Computed values

InGa$_2$B$_2$As$_5$ (space group #160) | PET-OMAD-S (machine-learned potential) | energy of formation: 0.08 eV/atom
Ba$_2$CaAl$_2$As$_4$ (space group #12) | r2SCAN+rVV10 | distance to the next valence band: 0.19 eV
Rb$_2$PbPu$_3$O$_{12}$ (space group #166) | r²SCAN | energy of formation: -2.30 eV/atom
YSc$_3$Ga$_2$ (space group #26) | r²SCAN | energy of formation: -0.53 eV/atom
LiVO$_2$(IO$_3$)$_2$ (space group #14) | r²SCAN | field gradient Vzz (Li): -0.078 ×10²¹ V/m² | field gradient's asymmetry (Li): 0.66 | quadrupole coupling size (Li): 0.076 MHz | highest NQR line (Li): 0.040 MHz | field gradient Vzz (V): -4.74 ×10²¹ V/m² | field gradient's asymmetry (V): 0.39
SrPdP (space group #198), (001) face, 9.5 Å film | HSE06 | work function: 3.56 eV
In$_2$SnBr$_2$Cl$_2$ (space group #12) | r2SCAN+rVV10 | hole density of states mass: 1.9 m_e | effective density of valence states at 300 K: 6.7e+19 per cm³ | distance to the next valence band: 0.98 eV
Mg$_2$PbAs$_2$ (space group #194) | r2SCAN+rVV10 | shear modulus: 23 GPa | Young's modulus: 60 GPa
CsN$_3$ (110) covered by TiSi$_2$ (001) [Fddd] | r2SCAN+rVV10 with HSE06 band edges (remark: this method failed a lab check: a barrier's change between two metals on one substrate) | electron barrier: 2.42 eV | hole barrier: 2.98 eV
hexagonal MgB$_2$ | r²SCAN | interband ε2 (0.5 eV): 15 | interband ε2 (0.75 eV): 2.2 | interband ε2 (1 eV): 1.7 | interband ε2 (1.25 eV): 1.8 | interband ε2 (1.5 eV): 2.1 | interband ε2 (2 eV): 3.0
PdAuZnIn (space group #216) | r²SCAN | absorption of a small sphere in water (400 to 700 nm): 27 μm²/μm³ | absorption of a small sphere in water (700 to 1350 nm): 1.1 μm²/μm³
SrBi3O4I3 (space group I4mm) | r2SCAN+rVV10 | volume: 23.4 Å³/atom
neodymium iron boride (NdFe12B6) (space group R-3m, rhombohedral) | r²SCAN | volume: 10.6 Å³/atom
CaFe$_2$(P$_2$O$_7$)$_2$ (space group #2) | r2SCAN+U | energy above hull: 0.0 meV/atom | density: 3.29 g/cm³
Eu$_5$Rh$_2$ (space group #15) | r²SCAN (remark: metallic, and in good metals electrons carry most of the heat) | bulk over shear modulus: 2.22 | longitudinal sound speed: 2.69 km/s | transverse sound speed: 1.43 km/s | mean sound speed: 1.59 km/s | Debye temperature: 154 K | minimum lattice thermal conductivity: 0.32 W/(m K)
RbMnPuBr$_6$ (space group #163) | r2SCAN+U | energy above hull: 20 meV/atom | density: 4.17 g/cm³
LiCa$_3$Bi$_2$H (space group #62) | r2SCAN+rVV10 | energy above hull: 0.0 meV/atom | cohesive energy: 3.21 eV/atom | density: 5.22 g/cm³ | formation energy with spin-orbit coupling: -0.946 eV/atom
BaCuPuSe$_4$ (space group #11) | r2SCAN+rVV10 | states at Fermi level with spin-orbit coupling: 0.30 per eV per atom
YMnRuP$_2$ (space group #119) | r²SCAN | plasma frequency: 2.09 eV | rms Fermi velocity: 2.09 ×10⁵ m/s | resistivity times mean free path: 29.6 ×10⁻¹⁶ Ω m² | lowest plasma frequency: 1.80 eV | highest plasma frequency: 2.57 eV | resistivity times mean free path along best axis: 20.3 ×10⁻¹⁶ Ω m²
Pnma SrHfO3(010) on Fd-3m Ge(110), fit 4 | r2SCAN+rVV10 | work of separation: 0.896 J/m² | shortest distance across: 1.91 Å | interface dipole: -1.61 eV
Cs$_2$CoBr$_4$ (space group #11) | r2SCAN+U+rVV10 | net moment: 0.00 μB/atom
B2 HfCo, (210) face | r²SCAN | surface energy: 2.52 J/m2
RuTeSe (space group #198) | r²SCAN | energy above hull: 16 meV/atom | cohesive energy: 4.14 eV/atom | density: 8.51 g/cm³ | formation energy with spin-orbit coupling: -0.438 eV/atom
BaSr(O2)2 (space group C2/m), holes | r2SCAN with spin–orbit coupling | highest power factor over relaxation time (300 K): 16 ×10¹⁰ W/(m K² s) | highest power factor over relaxation time (600 K): 42 ×10¹⁰ W/(m K² s) | highest power factor over relaxation time (900 K): 59 ×10¹⁰ W/(m K² s)
K$_2$GaH$_5$ (space group #123) | PBEsol | lowest optical phonon at the zone centre (negative if imaginary): 92.05 cm⁻¹ | mean electronic relative permittivity: 3.730 | long-wavelength refractive index (mean over directions): 1.931
In$_4$GaB$_2$As$_7$ (space group #44) | MACE-MPA-0 (machine-learned potential) | lowest optical phonon at the zone centre (negative if imaginary): 37.61 cm⁻¹
Mg$_2$ZnI$_6$ (space group #12) | HSE06+D3 | lowest optical phonon at the zone centre (negative if imaginary): 38.36 cm⁻¹
CsBi$_4$F$_{13}$ (space group #82) | r²SCAN | mean Bader basin volume (Cs): 32.2 Å³ | mean Bader basin volume (Bi): 17.2 Å³ | mean Bader basin volume (F): 14.0 Å³
AuCd (space group #62) | PBEsol | energy of formation: -0.19 eV/atom; vs experimental value: AuCd (phase not stated): formation enthalpy -9.28 kcal/mol (298.15 K)
Pb$_2$(C$_2$O$_4$)Cl$_2$ (space group #12) | r²SCAN | energy above hull: 49 meV/atom | cohesive energy: 4.81 eV/atom | density: 5.77 g/cm³ | formation energy with spin-orbit coupling: -1.263 eV/atom
CrRh$_5$Cu$_2$ (space group #139) | r2SCAN with spin–orbit coupling | spin magnetisation: 0.15 T
CH$_5$NTeZn (space group #61) | r2SCAN+rVV10 | energy above hull: 36 meV/atom | cohesive energy: 3.47 eV/atom | density: 3.40 g/cm³ | formation energy with spin-orbit coupling: -0.315 eV/atom